DFT results

InGaPAs (R3m) | DFT (PBE) | unit cell volume (hexagonal axes): 303.9 Å³ | number of atoms in the cell: 12 | volume per atom: 25.32 Å³
CdV2O6 (Amm2) | DFT (PBEsol) | unit cell volume: 306.4 Å³ | number of atoms in the cell: 18 | volume per atom: 17.02 Å³
monoclinic AlNbO4 (C2/m) | PET-OMat-S (machine-learned potential) | unit cell volume: 293.3 Å³ | number of atoms in the cell: 24 | volume per atom: 12.22 Å³
SrCrF6 (R-3m) | DFT (PBEsol) | unit cell volume (hexagonal axes, 24 atoms): 297.4 Å³
Na2LiO3 (Cm) | DFT (r2SCAN) | volume of the unit cell (Z = 4): 299.8 Å³
Al2NP (P3m1) | PBEsol+D3(BJ) | unit cell volume: 59.10 Å³ | number of formula units Z: 1
SrMg2PbGe (I4mm) | DFT (r2SCAN) | conventional cell volume (Z = 6): 790.5 Å³
AgBr (P4_2/mnm) | GFN1-xTB (tight binding) | unit cell volume: 264.3 Å³ | number of atoms in the cell: 8
fluorite-type TiH2 | DFT (PBE) | unit cell volume: 86.34 Å³ | number of formula units Z: 4
FeTe (P6_3/mmc) | DFT (PBEsol) | volume of the conventional unit cell: 69.14 Å³ | number of atoms in the cell: 4 | volume per atom: 17.28 Å³
MgZr5Ru6 (P-3m1) | DFT (r2SCAN) | unit-cell volume: 202.8 Å³ | number of formula units Z: 1
RbKAuAs (Ama2) | OFR2 | unit-cell volume: 482.5 Å³ | number of formula units Z: 4 | volume per atom: 30.16 Å³
Ag2Cd2Ga2TeSe5 (P1) | DFT (PBEsol) | conventional cell volume (12 atoms): 318.7 Å³ | volume per atom: 26.56 Å³
Zr2HfTiO8 (P1) | TPSS | unit cell volume: 136.0 Å³ | number of formula units Z: 1
HfTaSi4C6 (Cm) | SG4 | volume of the conventional unit cell: 279.4 Å³ | number of atoms in the cell: 24
Y2NiZn (P4/mmm) | SevenNet-0 (machine-learned potential) | cell volume: 85.12 Å³ | number of atoms in the cell: 4
WMoO6 (P4mm) | PET-MAD-S 1.6 (machine-learned potential) | unit cell volume (8 atoms): 112.6 Å³ | volume per atom: 14.07 Å³
HfTaFe4 (P-3m1) | DFT (PBEsol) (remark: doubtful) | cell volume (12 atoms): 154.6 Å³ | volume per atom: 12.88 Å³
Sr2Pd6As5 (I4/mmm) | DFT (r2SCAN) | unit cell volume: 497.6 Å³ | number of formula units Z: 2
Hf8C4N (R-3m) | DFT (r2SCAN) | volume of the conventional unit cell (hexagonal axes, 39 atoms): 584.6 Å³
Pb2ZrTiO6 (Pmm2) | PET-MAD-S 1.6 (machine-learned potential) | unit cell volume (10 atoms): 137.7 Å³
Sc4SbTe3 (P6_3/mmc) | vdW-DF3-opt2 | unit cell volume (Z = 2): 401.3 Å³ | volume per atom: 25.08 Å³
cubic perovskite KMgF3 | AM05 | volume of the unit cell (5 atoms): 65.14 Å³
Sc2RuPd (P4/mmm) | DFT (PBEsol) | volume of the unit cell: 66.30 Å³ | number of atoms in the cell: 4 | volume per atom: 16.57 Å³